Computed values

Cu1 S2 Y1 [Cm]
functional: DFT (PBEsol)
conventional cell volume: 155.9 Å³
number of formula units Z: 2

Co1 Fe1 Rh2 Ti8 [I4/mmm]
functional: SevenNet-0 (machine-learned potential)
conventional cell volume (24 atoms): 360.4 Å³

Cl2 Cu5 Fe3 O6 [I-43m]
functional: r2SCAN meta-GGA
conventional cell volume: 823.0 Å³
number of atoms in the cell: 64
volume per atom: 12.86 Å³

Al2 Mg1 Ru1 [Fm-3m]
functional: r2SCAN meta-GGA
conventional cell volume (Z = 4): 235.8 Å³